- Mg4ZnSe5 (R-3m): WC unit-cell volume (hexagonal axes) 598.7 Å³, number of formula units Z 3
- GeSb$_2$Te (R3m): r2SCAN unit-cell volume (hexagonal axes, Z = 3) 381.5 Å³
- Ag$_5$GaPd$_6$ (Immm): r2SCAN unit-cell volume 379.4 Å³, number of formula units Z 2
- CaO$_2$SSi (P4mm): LAK unit-cell volume (5 atoms) 67.73 Å³
- Nb$_2$PdTe$_6$ (C2/m): vdW-DF-cx unit-cell volume 457.7 Å³, number of formula units Z 2
- AlBaGe (P$\bar{6}$m2): r2SCAN unit-cell volume 85.29 Å³, number of formula units Z 1, volume per atom 28.43 Å³
- MnGeO3 (C2/c): r2SCAN+U+rVV10 unit-cell volume (40 atoms) 470.8 Å³, volume per atom 11.77 Å³
- ErGeNaO$_4$ (Pnma): r2SCAN unit-cell volume (28 atoms) 378.6 Å³, volume per atom 13.52 Å³
- Ga5As4Sb (I-4): LDA unit-cell volume 464.8 Å³, number of formula units Z 2
- CuNiTe (F$\bar{4}$3m): HSE06 unit-cell volume 197.5 Å³, number of formula units Z 4
- Ti2MoAl5 (Pmmm): PBEsol unit-cell volume (Z = 1) 122.7 Å³
- NS$_4$Zr$_3$ (R$\bar{3}$m): r2SCAN unit-cell volume (hexagonal axes, 24 atoms) 482.9 Å³
- Cd$_2$STe (R3m): PET-MAD-S 1.6+D3(BJ) (machine-learned potential) unit-cell volume (hexagonal axes) 706.3 Å³, number of formula units Z 6
- In2Sc5N7 (C2/m): PBEsol unit-cell volume (Z = 2) 322.7 Å³
- Al$_2$BiO$_6$Sc (R3): PBEsol unit-cell volume (hexagonal axes) 311.4 Å³, number of formula units Z 3
- IrRu$_3$ (P$\bar{6}$m2): PBE unit-cell volume 55.86 Å³, number of formula units Z 1, volume per atom 13.96 Å³
- Al$_4$GaLa$_3$O$_{14}$Sn (C2): MACE-MPA-0 (machine-learned potential) unit-cell volume (Z = 2) 605.2 Å³, volume per atom 13.16 Å³
- BaCa2H5F (P321): r2SCAN unit-cell volume 392.6 Å³, number of atoms in the cell 27, volume per atom 14.54 Å³
- C$_6$GeSi$_3$ (Cm): OFR2 unit-cell volume 204.3 Å³, number of atoms in the cell 20, volume per atom 10.21 Å³
- filled skutterudite PrFe₄Sb₁₂: r2SCAN unit-cell volume 773.5 Å³, number of atoms in the cell 34
- N$_2$TiZr (P4/mmm): LDA unit-cell volume (4 atoms) 41.84 Å³
- HfPt$_2$S$_8$Zr (P2/m): HSE06+D3 unit-cell volume 250.7 Å³, number of atoms in the cell 12
- BaO$_5$RuSr$_2$ (Imm2): SevenNet-0 (machine-learned potential) unit-cell volume (Z = 2) 285.2 Å³, volume per atom 15.85 Å³
- GeSSe (P3m1): PET-OMat-S+D3(BJ) (machine-learned potential) unit-cell volume (3 atoms) 63.88 Å³